Calculated properties

| crystal | space group | functional | result |
|---|---|---|---|
| Bi3(TeO6)(BO3) | P63 | DFT (r2SCAN) | largest Pockels coefficient 5.96 pm/V; largest n3r 61.8 pm/V; largest n3r over the permittivity along the field 1.88 pm/V |
| wurtzite AlSb | P63mc | r²SCAN and r²SCAN+rVV10 | largest Pockels coefficient 2.01 pm/V; largest n3r 66.3 pm/V; largest n3r over the permittivity along the field 5.66 pm/V |
| ZnCu2SiTeS3 | #8 | DFT (r2SCAN) | largest Pockels coefficient 3.61 pm/V; largest n3r 81.7 pm/V; largest n3r over the permittivity along the field 8.13 pm/V |
| HfPtSn | F-43m | DFT (r2SCAN) | largest Pockels coefficient 0.59 pm/V; largest n3r 33.1 pm/V; largest n3r over the permittivity along the field 1.77 pm/V; refractive index 3.835 |